{"formula": "Hf4Se3S5", "sg": "Cm", "xc": "SevenNet-0+D3(BJ) (machine-learned potential)", "unit cell volume [Å³]": 536.7, "number of formula units Z": 2}
{"formula": "Y2InS4", "sg": "Fd-3m", "xc": "r2SCAN", "unit cell volume [Å³]": 1456, "number of formula units Z": 8}
{"formula": "RbIn3I4", "sg": "Cmmm", "xc": "AM05", "unit cell volume (16 atoms) [Å³]": 705.3}
{"formula": "As2Sb2Te3", "sg": "#12", "xc": "rVV10", "conventional cell volume [Å³]": 426.0, "number of formula units Z": 2, "volume per atom [Å³]": 30.43}